Computed values

| Formula | Space group | System | Functional | Surface semilocal electron affinity [eV] | Surface semilocal ionisation energy [eV] |
|---|---|---|---|---|---|
| monoclinic KSnBr₂F | P2₁/m | (001) facet | r2SCAN+rVV10 | 2.91 | 6.14 |